We ran DFT-r2SCAN on LiBH2 (Cm) and found that its E(VB) − E(VB−1) is 1.02 eV.

We ran r2SCAN+SOC on tetragonal Cd2OSe (I-42d) (remark: The undoped crystal's own electrons and holes change the coefficient by 10 μV/K or more up to 10¹⁸ per cm³ at 300 K, up to 10¹⁹ at 600 K and up to 10²⁰ at 900 K, and the second set's often at heavier doping and lower temperature too. Those values, of which some even have their sign reversed, hang on the gap, and on giving electrons and holes the same relaxation time. r2SCAN usually makes a gap too narrow. HSE06 gives these bands a gap of 0.81 eV) and found that its undoped Seebeck coefficient α at 300 K (scattering rate ∝ DOS) is -392 μV/K, its undoped Seebeck coefficient α at 600 K (scattering rate ∝ DOS) is -168 μV/K and its undoped Seebeck coefficient α at 900 K (scattering rate ∝ DOS) is -106 μV/K.

When monoclinic Ru2RhCo (P2/m) is calculated with DFT-PBEsol, the ρ(300 K) is 8 uOhm cm.

We ran r2SCAN+rVV10 on cubic Ba4O3 (P-43m) and found that its √⟨u²⟩ per Cartesian component for Ba at 298 K is 0.130 angstrom and its √⟨u²⟩ per Cartesian component for O at 298 K is 0.148 angstrom.

We ran r2SCAN+U on a (0001) slab of ilmenite CoTiO3 (top layer Co, then 3 O) and found that its E_surf is 1.0 J/m².

When Cs4SrCa3Br12 (Im-3m) is calculated with r2SCAN+rVV10, the ΔHf is -2.3 eV per atom.

When rhombohedral RbNdSe2 (R-3m) is calculated with r2SCAN+rVV10, the single-crystal elastic constant C11 is 75.4 GPa, the single-crystal elastic constant C12 is 20.8 GPa, the single-crystal elastic constant C13 is 23.6 GPa, the single-crystal elastic constant C33 is 62.7 GPa, the single-crystal elastic constant C44 is 25.5 GPa and the single-crystal elastic constant C14 is 10.3 GPa.

When a (0001) slab of hexagonal Mg19SbC2ON7S2 (P6_3/mmc) is calculated with DFT-r2SCAN, the surface ionization potential (IP) is 5.2 eV.

When orthorhombic K2Zn3SiAs4 (C222) is calculated with DFT-r2SCAN, the EFG Vzz (K) is -0.84 ×10²¹ V/m², the quadrupole asymmetry parameter for potassium is 0.55, the magnitude of the K quadrupole coupling constant is 1.22 MHz, the highest K NQR frequency is 0.642 MHz, the EFG Vzz (Si) is -1.12 ×10²¹ V/m² and the quadrupole asymmetry parameter for silicon is 0.01.

We ran DFT-r2SCAN on an isolated Al impurity in rocksalt VN (Fm-3m) (remark: it replaces V; with a chemical potential of -1.42 eV for the replaced atom) and found that its enthalpy of solution from the pure element is -1.58 eV.

We ran DFT-r2SCAN on orthorhombic CuMg2InSe4 (Pmn2_1) and found that its crystallographic density Dx is 4.42 g/cm^3, its E_hull (compound itself excluded from the hull) is 21 meV/atom and its E_coh is 3.47 eV per atom.

When monoclinic PbMgBr4 (P2/m) is calculated with r2SCAN shifted to the HSE06 gap+SOC, the index of refraction at 589 nm along a principal axis tilted 13° from a is 2.09, the n (E ∥ b, λ = 589 nm) is 2.16 and the index of refraction at 589 nm for light polarized 11° from the c-axis is 2.27.

We ran r2SCAN+U shifted to the HSE06 gap on monoclinic SrV4O8 (C2/m) and found that its computed excess of the optical onset over the energy gap is 0.00 eV, its lowest photon energy with direct absorption coefficient α_dir ≥ 10 μm⁻¹ is 1.86 eV, its direct absorption coefficient at 589 nm is 12 per μm and its maximum theoretical PV efficiency for a 0.5-micrometer-thick absorber (direct absorption only) is 27.9 %.

When a V_Zn center in monoclinic ordered Mg0.25Zn0.75O (Cm) (Wyckoff position 2a (0.5, 0, 0.49)) is calculated with r2SCAN with HSE06 band edges (remark: further charges may be stable), the zero-phonon line (ZPL) for electron capture at q = -1 is 1.25 eV, the reorganisation energy λ for electron capture by a centre of charge -1 is 0.64 eV, the average phonon energy for electron capture in charge state -1 is 57 meV, the Huang–Rhys factor S (lower bound, electron capture, q = -1) is 11.4, the classical energy barrier to non-radiative electron capture by the defect in charge state -1 is 0.14 eV and the free-to-bound emission peak (radiative electron capture, initial q = -1) is 0.61 eV.

When rhombohedral Cu2RuCl6 (R-3) is calculated with r2SCAN+rVV10, the PDOS(EF) of copper 3d orbitals per eV per atom of Cu is 0.53, the PDOS(EF) of ruthenium 4d orbitals per eV per atom of Ru is 2.25 and the PDOS(EF) of chlorine 3p orbitals per eV per atom of Cl is 0.21.

When Li8PbSn2 (R-3m) is calculated with DFT-r2SCAN, the plasma frequency ωp is 4.14 eV, the Fermi velocity vF (rms) is 8.06 ×10⁵ m/s, the product of resistivity and mean free path is 23.7 ×10⁻¹⁶ Ω m², the minimum plasma frequency is 2.92 eV, the largest principal value of ωp is 4.63 eV and the ρ × λ (best axis) is 19.4 ×10⁻¹⁶ Ω m².

We ran r2SCAN+rVV10 on La2NiBeI (P-6m2) and found that its cell volume per atom is 25 A^3/atom.

We ran DFT-HSE06 on tetragonal SrAuP (I-4m2) and found that its cell volume per atom is 23 A^3/atom.

When triclinic LiTaTe3O12 (P1) is calculated with DFT-r2SCAN, the 5d orbital population per Ta atom (occupied states) is 2.3, the normalized first moment of the occupied Ta 5d projected density of states about the VBM is -3.69 eV, the 5s orbital population per Te atom (occupied states) is 0.7, the normalized first moment of the occupied Te 5s projected density of states about the VBM is -9.82 eV, the 5p orbital population per Te atom (occupied states) is 1.2 and the normalized first moment of the occupied Te 5p projected density of states about the VBM is -5.76 eV.

When monoclinic SrGa4O7 (C2/c) is calculated with DFT-r2SCAN, the κL along the highest-κ direction at 300 K (r2SCAN, BTE) is 6.42 W/(m·K).

When a La_Au[0] center in cubic Ca3LaAu4 (Im-3m) (supercell of 32 atoms) is calculated with WC, the N(E) within ~0.4 eV of EF is 0.668 states/eV per atom.

When cubic Sr6Sn2ON (Fm-3m) is calculated with r2SCAN+rVV10, the imaginary dielectric function ε2 (interband only) at 3 eV is 8.0 and the imaginary dielectric function ε2 (interband only) at 5 eV is 5.5.

We ran DFT-HSE06 on triclinic BaCoNb2O8 (P-1) and found that its highest Co on-site moment magnitude within atom-centered spheres is 0.93 μB.

We ran DFT-r2SCAN on monoclinic CaY2ZrN4 (P2/m) (remark: has imaginary modes; may be too low, without LO-TO splitting) and found that its ω_max is 629 cm-1.